Simulation summary

HfSi2GeSe8 (Cmm2) by DFT-r2SCAN (remark: doubtful: the result may have an error that comes from the set-up or the analysis) => mean first-shell distance ⟨R⟩ for the Se site 2.599 Å
monoclinic Cu4SnPbSe6 (Cm, no. 8) by DFT-r2SCAN => mean first-shell distance ⟨R⟩ for the Se site 2.483 Å